First-principles data

monoclinic CuGeF4 (C2/c, No. 15) by PBEsol → unit-cell volume 313.2 Å³, number of atoms in the cell 24
NbW4 (I4/mmm) by PET-OMAD-S (machine-learned potential) → unit-cell volume 160.4 Å³, number of atoms in the cell 10
monoclinic PtNbS4 (P2/m, No. 10) by rev-vdW-DF2 → unit-cell volume 117.2 Å³, number of formula units Z 1
Ti2TaAl3 (Cmmm) by PBEsol → unit-cell volume 190.9 Å³, number of formula units Z 2
tetragonal AlAg2Ti (P4/mmm, No. 123) by EAM (force field) (remark: doubtful: it relaxed to a cell whose proportions differ from the given one's by over 8%) → unit-cell volume (4 atoms) 68.97 Å³
trigonal BaGe4O9 (barium tetragermanate) (P321, No. 150) by r²SCAN → unit-cell volume 558.6 Å³, number of atoms in the cell 42, volume per atom 13.30 Å³
cubic VAlSr2O6 (Fm-3m, No. 225) by HSE06 → unit-cell volume 435.1 Å³, number of atoms in the cell 40
orthorhombic Zn3Au2 (Fdd2, No. 43) by r²SCAN → unit-cell volume (Z = 8) 615.2 Å³